DFT results

Formula & Symmetry & Method & Lightness in the CIE L*a*b* color space & Redness (a*) & CIE b* & C* (CIELAB color) \\
\hline
YPtAgAu & F-43m & DFT-r2SCAN & 79 & 14 & 11 & 18 \\
Sr$_{2}$Ca$_{4}$As$_{3}$F$_{2}$ & #139 & DFT-r2SCAN & 53 & -1 & -13 & 13 \\
CuIn & #12 & DFT-r2SCAN & 89 & -2 & 1 & 2 \\
AuCu3-type YSn3 & Pm-3m & DFT-r2SCAN & 88 & -1 & 2 & 2 \\
YIr$_{2}$Al$_{2}$ & #139 & DFT-r2SCAN & 80 & -1 & 3 & 3 \\
La$_{2}$NiZn$_{3}$Ge$_{4}$ & #115 & DFT-r2SCAN & 81 & -1 & 7 & 7 \\
Y$_{3}$Ni$_{4}$Ge$_{4}$ & #71 & DFT-r2SCAN & 74 & 3 & 16 & 16 \\
Pt2IrTe6 & P-31m & r2SCAN+rVV10 & 79 & -1 & 0.00 & 2 \\
TlAg2TeBr8 & P2/m & r2SCAN+rVV10 & 63 & -2 & -4 & 4 \\
Pd$_{5}$AgGa$_{3}$ & #193 & DFT-r2SCAN & 79 & 3 & 6 & 7 \\
TaMn$_{2}$ & #227 & DFT-r2SCAN & 81 & 0.00 & 0.00 & 0.00 \\
SrY$_{2}$Ir$_{2}$ & #139 & DFT-r2SCAN & 74 & 1 & 7 & 7 \\